DFT results

Crystal	Space group	Functional	Unit cell volume (Z = 4) [Å³]
CdInI3	C2/m	r2SCAN+rVV10	801.8